{"formula": "Co2ZrSc2", "sg": "No. 15", "xc": "r2SCAN", "PDOS(EF) of scandium 3d orbitals per eV per atom of Sc": 0.66, "PDOS(EF) of zirconium 4d orbitals per eV per atom of Zr": 0.93, "PDOS(EF) of cobalt 3d orbitals per eV per atom of Co": 0.58}
{"formula": "Ru2Nb3Ta2", "sg": "No. 12", "xc": "r2SCAN", "PDOS(EF) of tantalum 5d orbitals per eV per atom of Ta": 0.36, "PDOS(EF) of niobium 4d orbitals per eV per atom of Nb": 0.52, "PDOS(EF) of ruthenium 4d orbitals per eV per atom of Ru": 0.37}
{"formula": "Zn2Pd2Ca3P4", "sg": "No. 164", "xc": "r2SCAN", "PDOS(EF) of calcium 3d orbitals per eV per atom of Ca": 0.15, "PDOS(EF) of palladium 4d orbitals per eV per atom of Pd": 0.46, "PDOS(EF) of zinc 3d orbitals per eV per atom of Zn": 0.001, "PDOS(EF) of phosphorus 3p orbitals per eV per atom of P": 0.36}
{"formula": "Ru4MgSc5", "sg": "No. 123", "xc": "r2SCAN", "PDOS(EF) of scandium 3d orbitals per eV per atom of Sc": 0.46, "PDOS(EF) of ruthenium 4d orbitals per eV per atom of Ru": 0.34}